TiCaB2O6 (space group #15) by r²SCAN => unit-cell volume 364.4 Å³, number of atoms in the cell 40
Ir2WNbO8 (space group #6) by vdW-DF => unit-cell volume (12 atoms) 141.3 Å³, volume per atom 11.77 Å³
Sc8O8STe3 (space group #123) by MACE-MPA-0 (machine-learned potential) => volume of the unit cell (Z = 1) 315.8 Å³, volume per atom 15.79 Å³
InCuAuTi (space group #216) by PBEsol => cell volume (Z = 4) 260.6 Å³
half-Heusler AlLiSi by PBEsol+D3 => cell volume (12 atoms) 204.4 Å³, volume per atom 17.04 Å³
LaP (space group #221) by SCAN => cell volume 48.49 Å³, number of atoms in the cell 2
ZnB4Sb3 (space group P1) by r²SCAN+rVV10 => cell volume 413.3 Å³, number of formula units Z 3
AlPt2Tm (space group #225) by r²SCAN => volume of the unit cell (16 atoms) 277.0 Å³
GaPb2NaO4 (space group #121) by PBEsol => cell volume V 276.2 Å³, number of formula units Z 2
CdAu (space group #194) by WC => unit cell volume 86.46 Å³, number of atoms in the cell 4
rock salt AlP by sX-LDA => volume of the unit cell 125.1 Å³, number of atoms in the cell 8
Ga2CoZr (space group #63) by HSE06 => unit-cell volume 242.3 Å³, number of formula units Z 4
ZnLa2Ca2 (space group #63) by optB88-vdW => unit cell volume (20 atoms) 677.8 Å³
Ti6C2O (space group P42/mnm) by CHGNet 0.3.0 (machine-learned potential) => conventional cell volume 233.9 Å³, number of formula units Z 2, volume per atom 13.00 Å³
Ni3CoMo (space group #8) by r²SCAN => cell volume 114.5 Å³, number of atoms in the cell 10
Ga2PSb (space group #26) by LDA => volume of the conventional unit cell 187.5 Å³, number of formula units Z 2